Computed values

crystal; space group; functional; result
ordered Zr₁.₅Ti₀.₅N; Amm2; HSE; "electronic density of states near the Fermi level (within about 0.4 eV) 0.367 states/eV per atom; maximum zone-centre vibrational frequency of the computational cell 568.0 cm⁻¹; energy of mixing ΔE_mix (reference states: Zr₂N and Ti₂N, both in space group Pnnm) 41.65 meV atom⁻¹"
Th2Tl; I4/mcm; r²SCAN; "RMS Fermi speed 0.43 ×10⁶ m/s; logarithmic average phonon frequency ω_log 7.1 meV; root-mean-square phonon energy ħω_2 weighted by electron–phonon coupling 8.1 meV; electron-phonon coupling constant λ times mean square phonon energy 29 meV²; λ-weighted median phonon energy 7.2 meV; ħω_max 16 meV"